DFT results

Task: estimate the r²SCAN result for orthorhombic Ag20Au15Zr in Pmm2, no. 25.
Answer: calculated energy gap 0.00 eV

Task: estimate the SCAN+rVV10 result for tetragonal Al2GaN4Sc in P-42m, no. 111 (+0.5% equibiaxial strain in (001)).
Answer: calculated energy gap 3.42 eV

Q: What does HSE give for MnReIr10 in C2/m?
A: The calculated energy gap is 0.00 eV.

Task: estimate the HSE result for orthorhombic BaCaCl8Pb2 in Pmmm, no. 47.
Answer: calculated energy gap 4.27 eV

Task: estimate the HSE result for triclinic InP2Rb3 in P-1, no. 2.
Answer: calculated energy gap 1.15 eV

Q: What does RPBE give for B4C in Cm?
A: The calculated energy gap is 2.90 eV.
In experiments on B4C (R-3m), the band gap is 2.09 eV (optical measurements).

Q: What does r²SCAN+rVV10 give for monoclinic Rb2Se6TiY2 in C2/m, no. 12?
A: The calculated energy gap is 1.07 eV.

Q: What does HSE give for monoclinic MnO11P3Sr2 in P2_1/c, no. 14?
A: The calculated energy gap is 2.98 eV.

Q: What does r²SCAN+rVV10 give for triclinic C26H20N6O12 in P-1, no. 2?
A: The calculated energy gap is 2.09 eV.

Task: estimate the HSE03 result for SiSe2 in I-42d (+3.6% biaxial strain in the (001) plane).
Answer: calculated energy gap 3.28 eV
Experimentally, unstrained SiSe2 (phase not stated) has a band gap of 2.4 eV.

Task: estimate the HSE result for SnTe in Pm-3m (at 2 GPa).
Answer: calculated energy gap 0.00 eV
In the lab, SnTe (NaCl type, Fm-3m) at ambient pressure shows a band gap of 0.3 eV.

Q: What does DSH+SOC give for rhombohedral N3WY in R3c, no. 161 (P = 2.5 GPa)?
A: The calculated energy gap is 2.30 eV.

Q: What does HSE give for cubic NpO6PuRb2 in Fm-3m, no. 225?
A: The calculated energy gap is 2.75 eV.

Q: What does r²SCAN give for monoclinic Au3NiSn6 in P2_1/c, no. 14?
A: The calculated energy gap is 0.00 eV.

Q: What does r²SCAN give for tetragonal Al2Cu2HfNi2Ti in P-4m2, no. 115?
A: The calculated energy gap is 0.00 eV.

Q: What does HSE give for rhombohedral CeO12Rb2Te3 in R-3m, no. 166?
A: The calculated energy gap is 3.40 eV.